Simulation summary

| Formula | Space group | Theory | Result |
|---|---|---|---|
| HgI6Pt2 | P21/c, #14 | r2SCAN+rVV10 | calculated density 6.76 g/cm³; atomization energy per atom 2.59 eV atom⁻¹ |
| CaO6Sn2Sr | Imm2, #44 | HSE06 | magnetic moment per atom 0.0 Bohr magnetons per atom |
| FLuO3Zr | P21, #4 | HSE06 | calculated bandgap 5.5 eV |
| CoF4 | I4/m | r2SCAN+U | calculated bandgap 1.5 eV |